First-principles data

[r²SCAN fit to orders] Ba4Ru3O10 (Cmce), transition: Néel: Néel temperature in the mean-field approximation from a fit to the energies of magnetic configurations = 243 K, Weiss constant from a fit to ordered spin states = -48 K, width of the magnon spectrum from mapping the energies of magnetic orders onto a spin model = 74 meV